Simulation summary

* Ni3CuS8 (R-3, rhombohedral): r²SCAN mean Bader charge (Cu) 0.67 e, mean Bader charge (Ni) 0.80 e, mean Bader charge (S) -0.38 e
* perovskite SrHfS3 (Pnma): r²SCAN mean Bader charge (Sr) 1.56 e, mean Bader charge (Hf) 2.26 e, mean Bader charge (S) -1.27 e
* Pd2Mg3 (R-3, rhombohedral): r²SCAN mean Bader charge (Mg) 1.50 e, mean Bader charge (Pd) -2.26 e
* RhYSi3 (Cmmm, orthorhombic): r²SCAN mean Bader charge (Y) 1.73 e, mean Bader charge (Rh) -1.77 e, mean Bader charge (Si) 0.01 e